Compound & Symmetry & Case & Method & Sommerfeld constant [mJ/(mol K²)] \\
\hline
hexagonal TiCoGe & No. 189 & - & PBEsol+DMFT & 8.403 \\
tetragonal HfTa2Mn3 & No. 123 & - & PBEsol+DMFT & 20.592 \\
cubic CrIr3 & No. 221 & under uniaxial strain of +1.5% in the [111] direction & PBEsol+DMFT & 18.632 \\
tetragonal La2Rh4Si4ON & No. 123 & superlattice period 1 + 1 & PBEsol+DMFT & 9.20 \\
rhombohedral Sc2Ru3Co & No. 166 & under uniaxial strain of -1% in the [0001] direction & PBEsol+DMFT & 16.458 \\
Mo3Pt & Pm-3n & on the lattice of Nb3Pt & PBEsol+DMFT & 12.616 \\
tetragonal Sc2TiInO & No. 123 & in the unit cell of Sc2TiAlO & PBEsol+DMFT & 15.095 \\
RhCd2 & P4/mmm & - & PBEsol+DMFT & 2.319 \\
orthorhombic Zn2Cu3NiSe8 & No. 44 & - & PBEsol+DMFT & 24.74 \\
Lu2NiIrAl4 & Amm2 & 1 + 1 superlattice & PBEsol+DMFT & 10.968 \\
orthorhombic Y3AgPd2Si2Ge & No. 38 & - & PBEsol+DMFT & 13.176 \\
cubic Nb4Rh4Bi3Sb & No. 215 & - & PBEsol+DMFT & 71.17 \\
tetragonal MgNiGa & No. 107 & - & PBEsol+DMFT & 2.745 \\
orthorhombic CrC4 & No. 58 & in the unit cell of CrB4 & PBEsol+DMFT & 5.785 \\
tetragonal PtNi2Al & No. 119 & - & PBEsol+DMFT & 15.640 \\
tetragonal Pd5AuIn4 & No. 123 & - & PBEsol+DMFT & 8.25 \\
tetragonal La2CoNiCu2Si4 & No. 99 & - & PBEsol+DMFT & 11.37 \\
monoclinic AgRh5Co6Al4 & No. 8 & - & PBEsol+DMFT & 242.1 \\
tetragonal Mg3TiRh4 & No. 123 & - & PBEsol+DMFT & 8.048 \\
tetragonal Mg6NiPtPd4 & No. 139 & under uniaxial strain of +0.8% in the [001] direction & PBEsol+DMFT & 8.94 \\
orthorhombic CoPtSn8 & No. 21 & - & PBEsol+DMFT & 9.11 \\
hexagonal PtNi7 & No. 187 & (0001) plane strained biaxially by +1.2% & PBEsol+DMFT & 151.68 \\
B2 ruthenium monosilicide (RuSi) & - & - & PBEsol+DMFT & 0.514 \\
orthorhombic LaHfNi2 & No. 38 & - & PBEsol+DMFT & 8.252 \\
tetragonal TaCoNi(100) surface & No. 107 & 7.8 Å slab & PBEsol+DMFT & 13.119 \\
tetragonal RuIrO4 & No. 109 & - & PBEsol+DMFT & 10.476 \\
orthorhombic Nd2Ru2Al & No. 71 & at p = 5 GPa & PBEsol+DMFT & 8.645 \\
tetragonal Sc2OsNi & No. 123 & - & PBEsol+DMFT & 3.620 \\
rhombohedral Mo2RuCo3 & No. 166 & - & PBEsol+DMFT & 41.730 \\
tetragonal CsCo2P2 & No. 139 & - & PBEsol+DMFT & 5.610 \\
Ni4In3Sn2Sb & P3m1 & -2.4% biaxial strain in the (0001) plane & PBEsol+DMFT & 9.08 \\
trigonal Ta2Cr3C2N3 & No. 156 & - & PBEsol+DMFT & 8.31 \\